Compound & Space group & System & Method & Remark & Result & experiment \\
\hline
Ba1 Ca5 Te6 & C2/m & nitrogen incorporated on the tellurium sublattice, Wyckoff position 8j (0.24, 0.33, 0.74) & r2SCAN+rVV10 with HSE06 band edges & further charges may be stable & number of unpaired electrons per defect of charge +2 1; number of unpaired electrons per defect of charge +1 0.00; number of unpaired electrons per defect of charge -1 0.00 & - \\
ordered Mg$_3$In$_{0.75}$Ga$_{0.25}$ & P4/mmm & zinc incorporated on the magnesium sublattice (site 4 of 5), 1 out of 48 & MS-B86bl & doubtful: it includes the strain energy of another functional's geometry & substitution energy E$_{sub}$ 0.17 eV & - \\
C$_{14}$H$_{13}$NO$_6$Zn & P$\bar{1}$ & - & r2SCAN+rVV10 & - & modulus of elasticity in shear 10.8 GPa; Young modulus 28.6 GPa; lateral contraction ratio ν 0.33; volumetric mass density 1.82 g/cc; bulk modulus of elasticity 13.7 GPa; universal anisotropy factor A$_U$ 9.3 & - \\
Cs1 In1 P2 Rb2 & Ibam & - & r2SCAN+rVV10 & - & average Bader charge of Cs 0.66 e; average Bader charge of Rb 0.74 e; average Bader charge of In 0.76 e; average Bader charge of P -1.45 e & - \\
Co1 Cr2 Cu1 Te6 & R3m & - & r2SCAN+rVV10 & - & magnetic moment per atom 0.55 μ_B/atom & - \\
C1 Cl1 N1 & Pmmn & P = 4.5 GPa & LDA & - & CBM effective mass 0.70 m_0 & - \\
Sc$_2$S$_3$ (scandium(III) sulfide) & C2/m & - & HSE06 with spin–orbit coupling & - & undoped electrical conductivity over relaxation time along the best-conducting direction at 900 K 7.2e-05 ×10¹⁸ per Ω m s; second-largest principal value of intrinsic σ/τ at 900 K 6.3e-05 ×10¹⁸ per Ω m s; undoped electrical conductivity normalised by relaxation time τ (third principal axis, 900 K) 5.9e-05 ×10¹⁸ per Ω m s & - \\
Mn3 Mo4 & P6/mmm & - & r²SCAN & - & V$_{zz}$(Mn) -1.89 ×10²¹ V/m²; EFG asymmetry parameter η at the Mn site 0.37; Mn quadrupolar coupling constant C$_Q$ (absolute value) 15.1 MHz; highest NQR transition frequency for Mn 4.40 MHz & - \\
Ge2 In6 O9 Pt1 & Fm$\bar{3}$m & - & r²SCAN & - & CBM effective mass 0.24 m_0 & - \\
Al7 Pt4 Sc3 & C2/m & - & r²SCAN & - & reflectance at 450 nm 49 %; reflectance at 550 nm 57 %; reflectance at 633 nm 62 %; reflectance at 650 nm 62 % & - \\
Pd6SbTe2 & I4mm & - & HISS & - & N(E) within ~0.2 eV of E$_F$ 0.298 states/eV per atom & - \\
S6 Sn1 Ta3 & P6$_3$/mcm & - & r2SCAN with spin–orbit coupling & The undoped crystal's own electrons and holes change the coefficient by 10 μV/K or more up to 10²¹ per cm³ at 300 K, up to 10²¹ at 600 K and up to 10²¹ at 900 K, and the second set's often at heavier doping and lower temperature too. Those values hang on the overlap, and on giving electrons and holes the same relaxation time. r2SCAN can close a real gap. HSE06 gives these bands no gap & intrinsic S$_{aa}$(300 K) 12 uV/K; intrinsic S$_{aa}$(600 K) 22 uV/K; intrinsic S$_{aa}$(900 K) 32 uV/K; Seebeck coefficient along c at zero doping and T = 600 K 19 uV/K; Seebeck coefficient along c at zero doping and T = 900 K 35 uV/K & - \\
Cl6 Hg1 Np1 Pb1 & P$\bar{3}$1c & - & r2SCAN+rVV10 & - & hole effective density of states (Nv) at 300 K 1.2e+20 cm⁻³; ΔE to next VB (same spin) 0.00 eV; separation of the valence-band edges of the two spin channels 0.05 eV & - \\
Al5 Ga1 In1 P7 & R3m & - & PET-OMAD-S (machine-learned potential) & - & bulk modulus 79 GPa & - \\
Mg7 Ni1 O8 & P4/mmm & oxygen vacancy migration, ion charge: -2, path: the easiest & r2SCAN+U on a learned potential's paths & - & migration energy 2.56 eV & - \\
SnTe (tin telluride) & Pnma & biaxial ε$_∥$ = -1%, (100) plane & r2SCAN+rVV10 & doubtful: the gap is so narrow that the bands may be crossed or inverted & calculated band gap 0.11 eV & SnTe (phase not stated): band gap 0.3 eV (8e+20 carriers per cm³, 4.2 K, p-type, tunnelling) \\
MnFe4Pt2Ni3 & P4mm & Cu substituting for Ni (site 3 of 3), 6.67% Cu & GGA-PBEsol & - & N(E) within ~0.4 eV of E$_F$ 0.902 states/eV per atom; spin polarisation in the vicinity of the Fermi level -31.73 %; net magnetic moment of the simulation cell (spin only) 84.56 μB; largest on-site spin moment 3.263 μB & - \\
NaGaO2 & R-3m & - & r²SCAN & - & calculated minimum direct band gap 1.878 eV & - \\
Bi1 O6 Sc1 Ta1 & P4$_2$nm & - & r²SCAN & - & V$_{zz}$(Bi) 9.96 ×10²¹ V/m²; EFG asymmetry parameter η at the Bi site 0.75; Bi quadrupolar coupling constant C$_Q$ (absolute value) 102 MHz; highest NQR transition frequency for Bi 16.2 MHz; V$_{zz}$(Sc) 2.62 ×10²¹ V/m²; EFG asymmetry parameter η at the Sc site 0.19 & - \\
Al1 C2 Mo4 Zn1 & P$\bar{6}$m2 & - & optB88-vdW & doubtful: it includes the strain energy of another functional's geometry & enthalpy of formation -0.10 eV/atom & - \\
Ba1 Ge2 Ni1 & Cmcm & - & HSE06 & - & N(E) within ~0.2 eV of E$_F$ 0.460 states/eV per atom & - \\
CoCr2GeO6 & R3 & - & r2SCAN+U & - & onset of opposite-spin states below the top of the valence band 0.48 eV; E$_{CBM}$(opposite spin) − E$_{CBM}$ 0.79 eV & - \\
Br5 K1 Pb1 Sn1 & C2/c & - & r2SCAN+rVV10 & - & V$_{zz}$(Sn) -6.91 ×10²¹ V/m²; EFG asymmetry parameter η at the Sn site 0.69 & - \\
TlAgMg2F6 & Fm-3m & - & r²SCAN & - & volume per atom 12.8 Å³ per atom & - \\
Ba3Zn4Ge4 & Immm & - & r²SCAN & - & Zn–Ge nearest-neighbor distance 2.51 Å; Ba–Zn nearest-neighbor distance 3.38 Å & - \\
Hg4 Mg2 S1 Se5 & Cm & (100)-plane biaxial strain: +1.5%, cell clamped out of plane & SevenNet-l3i5 (machine-learned potential) & - & frequency of the lowest Γ-point optical mode (negative values denote imaginary frequencies) 25.77 cm⁻¹ & - \\
F4 Sn1 V1 & C2/c & - & r2SCAN with spin–orbit coupling & - & orbital moment μ$_L$ of V for b-axis magnetisation -0.026 μB & - \\
Cl6 Mo1 Pb1 & C2/c & - & r2SCAN+U+rVV10 shifted to the HSE06 gap & - & b-axis refractive index at 589 nm 2.17; principal refractive index at 589 nm (33° from a) 2.41; refractive index at 589 nm at 35° to the c axis 2.60 & - \\
As2 Mg1 Ni2 & Fmmm & - & r²SCAN & - & N(E) within ~0.4 eV of E$_F$ 0.451 states/eV per atom; highest phonon frequency at q = 0 for the cell used in the calculation 283.1 cm⁻¹ & - \\
alpha-quartz germanium dioxide & P3$_1$21 & shear strain of +6.75% between the [1$\bar{1}$00] and [11$\bar{2}$0] directions & MACE-MPA-0+D3(BJ) (machine-learned potential) & - & strain energy 4.222 meV/atom; τ 1.471 GPa & - \\
trigonal selenium & P3$_1$21 & antimony substitutional, at the defect's most favorable μ limit & r2SCAN+rVV10 with HSE06 band edges & further charges may be stable & formation energy (charge -1, Fermi level at VBM) 1.64 eV & - \\
Ge2 S3 Sb1 & P2$_1$/m & - & r2SCAN+rVV10 & - & bare conduction-electron plasma energy E$_p$ 1.91 eV; lowest of the three principal unscreened plasma energies 0.73 eV; lowest bulk plasmon energy 0.77 eV; width of the transparency window above the plasmon 0.15 eV; percentage of solar radiation absorbed by an opaque slab 64 %; luminous transmittance T$_{lum}$ for a 10 nm thin film 46 % & - \\